First-principles data

Q: What does r2SCAN meta-GGA give for PtTeO4 (space group P42/m, #84)?
A: The magnetization M is 0.0 Bohr magnetons per atom.

Task: estimate the optB86b-vdW result for Hf2MoTe2 (space group I4/mmm).
Answer: magnetization M 0.0 Bohr magnetons per atom

Task: estimate the HSE06 hybrid DFT result for Si17As12 (space group F-43m).
Answer: magnetization M 0.0 Bohr magnetons per atom

Q: What does r2SCAN+U give for Nb2PuO8 (space group C2/m, #12)?
A: The magnetization M is 0.2 Bohr magnetons per atom.

Q: What does r2SCAN meta-GGA give for Ni2CoW (space group Cmcm, #63)?
A: The magnetization M is 0.0 Bohr magnetons per atom.

Q: What does r2SCAN+rVV10 give for Ba6As2NTe (space group P21/c)?
A: The magnetization M is 0.1 Bohr magnetons per atom.

Q: What does r2SCAN+U give for Rb2HgNpBr6 (space group R3)?
A: The magnetization M is 0.3 Bohr magnetons per atom.

Q: What does DFT (PBEsol) give for Li2Ni3Zn4 (space group P-3m1)?
A: The magnetization M is 0.0 Bohr magnetons per atom.

Q: What does r2SCAN meta-GGA give for MoLaO4 (space group C2/c, #15)?
A: The magnetization M is 0.2 Bohr magnetons per atom.

Q: What does r2SCAN+U+rVV10 give for FeCsSbCl6 (space group C2, #5)?
A: The magnetization M is 0.4 Bohr magnetons per atom.

Task: estimate the r2SCAN meta-GGA result for TaTiSb (space group I4/mmm, #139).
Answer: magnetization M 0.0 Bohr magnetons per atom

Task: estimate the r2SCAN meta-GGA result for Fe3LiTe4 (space group P-43m, #215).
Answer: magnetization M 0.4 Bohr magnetons per atom